Simulation summary

Within r2SCAN meta-GGA, SrMg9Zn2 in I41/amd is found to have a 450 nm reflectance of 82 %, a 550 nm reflectance of 79 %, a 633 nm reflectance of 80 % and a 650 nm reflectance of 79 %.
Zr3RhAl3Ge2 in P-62m, hexagonal was studied in r2SCAN meta-GGA, where its 450 nm reflectance equals 48 %, its 550 nm reflectance equals 49 %, its 633 nm reflectance equals 54 % and its 650 nm reflectance equals 55 %.
Sc2RhAu in P4/mmm, tetragonal was studied in r2SCAN meta-GGA, where its 450 nm reflectance equals 28 %, its 550 nm reflectance equals 37 %, its 633 nm reflectance equals 53 % and its 650 nm reflectance equals 55 %.
SrCuAl3 in I4mm was studied in r2SCAN meta-GGA, where its 450 nm reflectance equals 51 %, its 550 nm reflectance equals 58 %, its 633 nm reflectance equals 55 % and its 650 nm reflectance equals 53 %.
BaSrAl4 in F-43m, cubic was studied in r2SCAN meta-GGA, where its 450 nm reflectance equals 57 %, its 550 nm reflectance equals 57 %, its 633 nm reflectance equals 65 % and its 650 nm reflectance equals 65 %.
Within r2SCAN meta-GGA, FeCoGaSi in F-43m is found to have a 450 nm reflectance of 44 %, a 550 nm reflectance of 50 %, a 633 nm reflectance of 52 % and a 650 nm reflectance of 52 %.
Within r2SCAN+rVV10, Sr2Ge2Bi in P4/mbm, tetragonal is found to have a 450 nm reflectance of 51 %, a 550 nm reflectance of 55 %, a 633 nm reflectance of 51 % and a 650 nm reflectance of 50 %.
Within r2SCAN meta-GGA, Bi6VO12 in R-3, rhombohedral is found to have a 450 nm reflectance of 16 %, a 550 nm reflectance of 34 %, a 633 nm reflectance of 32 % and a 650 nm reflectance of 30 %.
Within r2SCAN meta-GGA, NbNi5Cu2 in I4/mmm is found to have a 450 nm reflectance of 61 %, a 550 nm reflectance of 63 %, a 633 nm reflectance of 65 % and a 650 nm reflectance of 66 %.
Within r2SCAN meta-GGA, antiperovskite Fe3SnN in Pm-3m is found to have a 450 nm reflectance of 57 %, a 550 nm reflectance of 53 %, a 633 nm reflectance of 51 % and a 650 nm reflectance of 54 %.
Ta2RuPd6 in C2/m, monoclinic was studied in r2SCAN meta-GGA, where its 450 nm reflectance equals 57 %, its 550 nm reflectance equals 57 %, its 633 nm reflectance equals 57 % and its 650 nm reflectance equals 58 %.
Within r2SCAN+rVV10, La6As5Te in C2/m, monoclinic is found to have a 450 nm reflectance of 32 %, a 550 nm reflectance of 32 %, a 633 nm reflectance of 34 % and a 650 nm reflectance of 35 %.